Calculated properties

- orthorhombic GeS, +1.8% [010]/[001] shear strain: PBE0-1/3 photon energy at which the absorption coefficient reaches 10 μm⁻¹ 3.781 eV, reflectance R at λ = 589 nm 25.68 %, refractive index at a wavelength of 589 nm 3.055, refractive index at a wavelength of 193 nm 3.288, extinction coefficient at 193 nm 2.769; vs expt.: unstrained GeS (Pnma): refractive index 3.48 (at 589 nm)
- AlGaS₂Se (Cmc2₁, #36): HSE06+D3(BJ) photon energy at which the absorption coefficient reaches 10 μm⁻¹ 4.213 eV, reflectance R at λ = 589 nm 19.39 %, refractive index at a wavelength of 589 nm 2.574, extinction coefficient at 589 nm 0.000, refractive index at a wavelength of 193 nm 2.955, extinction coefficient at 193 nm 1.585
- cubic BaTiO₃: r²SCAN photon energy at which the absorption coefficient reaches 10 μm⁻¹ 2.881 eV, reflectance R at λ = 589 nm 21.15 %, refractive index at a wavelength of 589 nm 2.703, extinction coefficient at 589 nm 0.002, refractive index at a wavelength of 193 nm 1.913, extinction coefficient at 193 nm 0.661; vs expt.: refractive index 2.4 (cubic perovskite, single crystal)
- InS (Pnnm, #58): r²SCAN photon energy at which the absorption coefficient reaches 10 μm⁻¹ 2.312 eV, reflectance R at λ = 589 nm 30.42 %, refractive index at a wavelength of 589 nm 3.460, refractive index at a wavelength of 193 nm 1.766, extinction coefficient at 193 nm 1.865
- CsRbI₂O₆ (Pm, #6), at the lattice parameters of CsKI₂O₆: HSE photon energy at which the absorption coefficient reaches 10 μm⁻¹ 4.841 eV, reflectance R at λ = 589 nm 8.447 %, refractive index at a wavelength of 589 nm 1.819, extinction coefficient at 589 nm 0.000, refractive index at a wavelength of 193 nm 1.973, extinction coefficient at 193 nm 0.626